According to PET-OMat-S (machine-learned potential), BeZnGe2N4 (I-4) has a lowest optical phonon at the zone centre (negative if imaginary) of 190.7 cm⁻¹.
According to HSE, CSi6Sn (P3m1, no. 156) (at 15 GPa) has a lowest optical phonon at the zone centre (negative if imaginary) of -28.02 cm⁻¹.
According to HSE06+D3(BJ), ordered In0.5Ga0.5Se (R3m, no. 160) has a lowest optical phonon at the zone centre (negative if imaginary) of 22.38 cm⁻¹.
At the PET-OMat-S (machine-learned potential) level, HfZr5Al3N3 (Cm) (on the lattice of HfZr5Ga3N3) shows a lowest optical phonon at the zone centre (negative if imaginary) of 69.71 cm⁻¹.